DFT results

## Y6P2Se3S (C2/m)
r2SCAN meta-GGA results
ε″ (interband, 0.5 eV): 36
ε″ (interband, 0.75 eV): 7.8
ε″ (interband, 1 eV): 5.7
ε″ (interband, 1.25 eV): 14
ε″ (interband, 1.5 eV): 6.0
ε″ (interband, 2 eV): 2.4

## Zn2Ge2P3Sb (C2)
DFT-LDA results
electron band mass: 0.07 mₑ

## KSr2RuO5 (Immm)
DFT (PBEsol) results
remark: not the ground state
net spin moment: 0.27 μB per atom

## Al7N2P5 (I-4m2)
r2SCAN meta-GGA results
median optical transition energy: 5.680 eV

## Sc3RuRh2Ge3 (Amm2)
r2SCAN meta-GGA results
reflectivity (450 nm): 49 %
reflectivity (550 nm): 44 %
reflectivity (633 nm): 46 %
reflectivity (650 nm): 48 %

## LaRh6GeAs3 (P-6m2)
r2SCAN meta-GGA results
ρλ along the worst axis: 18.6 ×10⁻¹⁶ Ω m²

## SrMo2O5(SeO3)2 (P-1)
r²SCAN and r²SCAN+rVV10 results
highest infrared-active longitudinal optical mode frequency: 991 cm⁻¹

## Ta2Fe7 (Fmmm)
r2SCAN meta-GGA results
mean net atomic charge of Ta from Bader analysis: 1.02 e
mean net atomic charge of Fe from Bader analysis: -0.29 e

## Nb2NiAl3 (P63/mmc), -1.2% biaxial strain in the (10-10) plane
r2SCAN meta-GGA results
average volume per atom: 14.5 Å³/atom

## amorphous Al2O3–SiO2–TiO2 (57.5 mol% Al2O3, 25.2 mol% SiO2, 17.3 mol% TiO2)
r²SCAN+rVV10 results
remark: a learned potential made the glass
mean Z*_Al: 2.85 e
mean Z*_O: -1.86 e
mean Z*_Si: 3.25 e
mean Z*_Ti: 4.04 e

## Fr2PtPo2 (Immm)
r²SCAN+rVV10 results
5d orbital population per Pt atom (occupied states): 9.1
Pt 5d-band center vs. VBM (occupied states): -2.40 eV
6p orbital population per Po atom (occupied states): 4.6
Po 6p-band center vs. VBM (occupied states): -2.20 eV

## Ca3GeN3 (R-3)
r²SCAN shifted to the HSE06 gap results
ordinary refractive index at 589 nm: 2.48
nc(589 nm): 2.93

## BeH2 (I-42d)
Slack's formula on r²SCAN's elastic constants results
phonon thermal conductivity at room temperature (Slack model): 19.6 W m⁻¹ K⁻¹

## NiPt5Fe2 (I4/mmm), -2.4% biaxial strain in the (001) plane
DFT-LDA results
DOS near EF (about ±0.2 eV): 1.226 states/eV per atom
spin polarization near the Fermi level: -56.80 %
maximum spin magnetic moment on a single atom: 2.987 Bohr magnetons

## ErPtAl (Pnma)
r2SCAN meta-GGA results
remark: metallic, and in good metals electrons carry most of the heat
Pugh ratio (K/G): 3.03
longitudinal sound velocity vL: 4.03 km s⁻¹
transverse speed of sound: 1.93 km s⁻¹
average speed of sound: 2.17 km s⁻¹
Debye temperature TD: 242 K
minimal lattice thermal conductivity (k_min): 0.61 W m⁻¹ K⁻¹

## HfGa2Al6 (C2/m)
r2SCAN meta-GGA results
volume-normalized absorption cross section of a small nanosphere in water (400–700 nm): 6.4 μm²/μm³
volume-normalized absorption cross section of a small nanosphere in water (700–1350 nm): 2.4 μm²/μm³

## Rb2LuGaBr3Cl3 (P1)
DFT-LDA results
remark: doubtful: it includes the strain energy of another functional's geometry
alloy formation enthalpy from the R-3 parent compounds Rb2LuGaBr6 and Rb2LuGaCl6: -4.226 meV/atom

## YbBrCl2 (C2/m)
r²SCAN+rVV10 results
mean net atomic charge of Yb from Bader analysis: 2.01 e
mean net atomic charge of Br from Bader analysis: -0.62 e
mean net atomic charge of Cl from Bader analysis: -0.70 e

## Sr2PdAg (P21/m)
TASK results
DOS near EF (about ±0.2 eV): 0.403 states/eV per atom

## Ca4Ag3Ge (R-3m)
r2SCAN meta-GGA results
K0: 43 GPa

## Rb2CeAg2Te4 (C2/m)
HSE06 hybrid DFT results
calculated bandgap energy: 0.71 eV

## Hg4LaCd (P4/mmm), on the lattice of Mg4LaCd
PET-OMAD-S (machine-learned potential) results
remark: without LO-TO splitting
highest phonon wavenumber at q = 0 (without LO–TO splitting): 104 cm⁻¹

## Li2Ca2BiSb (P-6m2)
r²SCAN+rVV10 results
formation energy from the elements: -1.01 eV per atom

## Zr2Pd3Au3 (R32)
r2SCAN meta-GGA results
absolute value of eQV_zz/h at the palladium nucleus: 108 MHz
position of the highest-frequency peak in the palladium NQR spectrum: 32.3 MHz

## Ta4PtSi (P4/mcc)
r2SCAN meta-GGA results
ε1 at 633 nm: 7.8
imaginary relative permittivity (2nk) at 633 nm: 27

## YbRhAl (Pnma)
r2SCAN meta-GGA results
ε″ (interband, 3 eV): 14
ε″ (interband, 5 eV): 5.1

## LaZn10Al2 (Fmmm)
r2SCAN meta-GGA results
modulus of rigidity (G): 53 GPa
tensile modulus: 132 GPa

## α-Ga2O3 (0001)–PdAs2 interface
r²SCAN with HSE06 band edges results
remark: this method failed its lab check
n-type SBH: 2.85 eV
p-type SBH: 1.77 eV

## Y8CAs4S3 (R-3m)
r2SCAN meta-GGA results
colour parameter L*: 60
CIELAB a*: -2
CIE 1976 b* coordinate: 0.00
colour coordinate C* (CIELAB): 2

## La2Bi2O7 (P21)
r2SCAN meta-GGA results
Pugh ratio (K/G): 2.87
longitudinal sound velocity vL: 4.47 km s⁻¹
transverse speed of sound: 2.18 km s⁻¹
average speed of sound: 2.45 km s⁻¹
Debye temperature TD: 291 K
minimal lattice thermal conductivity (k_min): 0.78 W m⁻¹ K⁻¹

## SrCuAs (I41md)
DFT (PBEsol) results
crystallographic density Dx: 5.751 g cm⁻³
average nearest-neighbor distance: 2.692 Å
a: 4.239 Å
unit-cell edge length c: 14.53 Å
average distance from the Sr site to its 12 nearest neighbors: 3.228 Å

## Rb4La3BiSe8 (R-3m)
r²SCAN+rVV10 results
energy above the convex hull: 3 meV/atom
atomization energy per atom: 4.30 eV per atom
crystallographic density Dx: 5.01 g cm⁻³
formation energy E_f calculated with spin–orbit coupling (SOC): -1.773 eV per atom